{"compound": "Ca2BiF", "space_group": "#129", "system": "temperature: 300", "method": "self-consistent phonons (a learned potential corrected by r²SCAN, on DFT's structure as the potential relaxed it when warm)", "anharmonicity score at 300 K for classical nuclei from SCPH with an r²SCAN-corrected ML potential": 0.46}